Calculated properties

DFT (PBE) run on ZrSiO4 [P63mc] finished: unit cell volume (12 atoms) = 287.0 Å³
r2SCAN+U run on Ti₂MnCl₆ [P3̄1m] finished: unit cell volume (Z = 1) = 219.6 Å³